DFT results

Task: estimate the PBEsol, with HSE06's band energies result for chalcopyrite ZnGeP2 [I-42d].
Answer: weighted electron mobility, the mobility times the density-of-states mass to the power 3/2 380 cm²/(V s) and electron mobility along c, where the crystal is tetragonal, trigonal or hexagonal 490 cm²/(V s)